DFT results

Within r2SCAN, the (0 0 1) Ca$_2$MnZn$_2$As$_2$O$_2$ surface (space group I4/mmm) is found to have an E$_{surf}$ of 0.77 J/m².
the (1 0 0) ThIrSi$_3$ surface (space group I4mm) (6.4-Å-thick slab) was studied in PBEsol, where its E$_{surf}$ equals 1.56 J/m².
the (1 1 0) NbMoPd$_4$ surface (space group Pmmm) (9.0-Å-thick slab) was studied in PET-MAD-S 1.6 (machine-learned potential), where its E$_{surf}$ equals 1.88 J/m².
Within r2SCAN, the (10-12) Ta$_9$Ir$_8$AuGa$_2$Ge$_7$ surface (space group P3m1) (remark: may be polar) is found to have an E$_{surf}$ of 2.30 J/m².
the (1 1 0) Pd$_6$Ag$_2$S surface (space group Fm-3m) was studied in r2SCAN, where its E$_{surf}$ equals 1.26 J/m².
Within r2SCAN, the (001) surface of La2Ni5B4 (space group C2/m) (ending in half a plane of Ni over La) is found to have an E$_{surf}$ of 1.32 J/m².
Within EAM (force field), the (001) surface of WPd4 (space group I4/m) (9.6 Å film) is found to have an E$_{surf}$ of 1.71 J/m².
the (1 1 2) NaSmW$_2$O$_8$ surface (space group I-4) was studied in r2SCAN+rVV10, where its E$_{surf}$ equals 0.85 J/m².
the (1 0 -1) WMoO$_4$ surface (space group P-1) was studied in r2SCAN, where its E$_{surf}$ equals 1.78 J/m².
Within r2SCAN, the (20-1) surface of Li4C3 (space group C2/m) is found to have an E$_{surf}$ of 0.72 J/m².
the (1 0 -1) Ag$_2$Au$_2$In surface (space group C2/m) was studied in r2SCAN, where its E$_{surf}$ equals 0.91 J/m².
the (1 2 0) Mg$_3$WN$_4$ surface (space group Pmn2$_1$) was studied in r2SCAN, where its E$_{surf}$ equals 1.34 J/m².